Calculated properties

- Fe6GaGe (No. 123): r2SCAN mean atomic volume 12.1 A^3/atom
- Y2TiTaSi2 (No. 115): r2SCAN d ln μ/d ln V of the magnetic moment μ 0.11, bulk modulus (K) 102 GPa
- Sc3Si5 (No. 189): MACE-MPA-0 (machine-learned potential) mean atomic volume 16.8 A^3/atom
- Ca2Mn2P2N (C2/m): r2SCAN (remark: metallic, and in good metals electrons carry most of the heat) K/G 1.54, longitudinal wave velocity 5.95 km s⁻¹, transverse acoustic velocity 3.51 km s⁻¹, average elastic wave velocity vm 3.89 km s⁻¹, Debye temperature 449 K, amorphous limit of the lattice thermal conductivity 1.1 W/(m K)
- Mn4Ga3Ge (No. 146): r2SCAN mean atomic volume 14.7 A^3/atom
- Zr5Ru (No. 12): r2SCAN density of states at the Fermi energy 1.16 per eV per atom
- PdPt5Sb2 (No. 55): r2SCAN Vzz at the Pd nucleus -10.4 ×10²¹ V/m², palladium electric field gradient (EFG) asymmetry parameter 0.27, Pd quadrupolar coupling constant CQ (absolute value) 166 MHz, highest zero-field quadrupole resonance frequency of the Pd nuclei 49.1 MHz, Vzz at the Sb nucleus -7.85 ×10²¹ V/m², antimony electric field gradient (EFG) asymmetry parameter 0.58
- hexagonal BaAg5(10-10)/cubic NaCl(100) interface: r²SCAN+rVV10 (remark: this method failed a lab check: work of separation) separation work 0.375 J/m²
- Sc2NS (R-3m): G0W0@r²SCAN G0W0 electron lifetime at 2 eV 4.3 fs, G0W0 electron inelastic mean free path at 2 eV 1.4 nm, G0W0 electron inelastic mean free path at 5 eV 0.4 nm
- Sc2InGa2N5 (No. 160), at a pressure of 1.5 GPa: r2SCAN unit-cell parameter a 3.136 angstrom, c-axis length 38.13 angstrom, D_calc 6.352 g cm⁻³, mean NN distance 2.195 angstrom, min. Sc–1NN distance 2.214 angstrom, maximum distance from Sc to its first-shell neighbors 2.238 angstrom
- Ba2Bi2O2S3 (No. 12): r²SCAN+rVV10 and r²SCAN Fröhlich polaron constant α of conduction electrons 2.40, polaron binding energy for electrons 76 meV, hole Fröhlich coupling constant 2.35, E_bind of the hole polaron 74 meV, polaron-renormalized hole effective mass 1.2 m0, ⟨ħω_LO⟩ 31 meV
- HfTiRu2 (Fm-3m): r2SCAN interband contribution to ε2 at 0.5 eV 36, interband contribution to ε2 at 0.75 eV 24, interband contribution to ε2 at 1 eV 23, interband contribution to ε2 at 1.25 eV 21, interband contribution to ε2 at 1.5 eV 22, interband contribution to ε2 at 2 eV 30